Calculated properties

G₀W₀@r²SCAN run on Ba₄AlSi₃ [Amm2, #38], start: r²SCAN finished: G0W0 quasiparticle lifetime of electrons 2 eV above the Fermi level = 3.9 fs, electron λ_inel (2 eV, G₀W₀) = 1.6 nm, hot-hole lifetime at 2 eV (G0W0) = 3.2 fs, G0W0 hole inelastic mean free path at 2 eV = 0.7 nm, electron λ_inel (5 eV, G₀W₀) = 0.5 nm
G₀W₀@r²SCAN run on fcc Au finished: G0W0 quasiparticle lifetime of electrons 2 eV above the Fermi level = 18.9 fs, electron λ_inel (2 eV, G₀W₀) = 29.3 nm, electron λ_inel (5 eV, G₀W₀) = 5.0 nm, hot-hole lifetime at 2 eV (G0W0) = 29.5 fs, G0W0 hole inelastic mean free path at 2 eV = 10.4 nm
G₀W₀@r²SCAN run on Zr₂Ir₂In [P4/mbm, #127], start: r²SCAN finished: G0W0 quasiparticle lifetime of electrons 2 eV above the Fermi level = 10.2 fs, electron λ_inel (2 eV, G₀W₀) = 3.1 nm, hot-hole lifetime at 2 eV (G0W0) = 8.5 fs, G0W0 hole inelastic mean free path at 2 eV = 2.0 nm, electron λ_inel (5 eV, G₀W₀) = 0.8 nm
G₀W₀@r²SCAN run on spinel CuCo₂S₄ finished: G0W0 quasiparticle lifetime of electrons 2 eV above the Fermi level = 4.1 fs, electron λ_inel (2 eV, G₀W₀) = 1.1 nm, electron λ_inel (5 eV, G₀W₀) = 2.73 nm, hot-hole lifetime at 2 eV (G0W0) = 2.5 fs, G0W0 hole inelastic mean free path at 2 eV = 0.4 nm
G₀W₀@r²SCAN run on TaW [Imma] finished: G0W0 quasiparticle lifetime of electrons 2 eV above the Fermi level = 14.0 fs, electron λ_inel (2 eV, G₀W₀) = 10.5 nm, electron λ_inel (5 eV, G₀W₀) = 1.1 nm, hot-hole lifetime at 2 eV (G0W0) = 5.4 fs, G0W0 hole inelastic mean free path at 2 eV = 1.8 nm
G₀W₀@r²SCAN run on V₅ReN₃ [Cm, #8], start: r²SCAN finished: G0W0 quasiparticle lifetime of electrons 2 eV above the Fermi level = 3.1 fs, electron λ_inel (2 eV, G₀W₀) = 0.6 nm, hot-hole lifetime at 2 eV (G0W0) = 5.8 fs, G0W0 hole inelastic mean free path at 2 eV = 0.9 nm, electron λ_inel (5 eV, G₀W₀) = 0.3 nm
G₀W₀@r²SCAN run on Nb₅Si₃ [I4/mcm, #140] finished: G0W0 quasiparticle lifetime of electrons 2 eV above the Fermi level = 7.6 fs, electron λ_inel (2 eV, G₀W₀) = 2.0 nm, electron λ_inel (5 eV, G₀W₀) = 0.6 nm, hot-hole lifetime at 2 eV (G0W0) = 6.9 fs, G0W0 hole inelastic mean free path at 2 eV = 1.1 nm
G₀W₀@r²SCAN run on KPd₂Pb [P6₃/mmc, #194], start: r²SCAN finished: G0W0 quasiparticle lifetime of electrons 2 eV above the Fermi level = 5.3 fs, electron λ_inel (2 eV, G₀W₀) = 4.0 nm, hot-hole lifetime at 2 eV (G0W0) = 9.1 fs, G0W0 hole inelastic mean free path at 2 eV = 1.0 nm, electron λ_inel (5 eV, G₀W₀) = 0.9 nm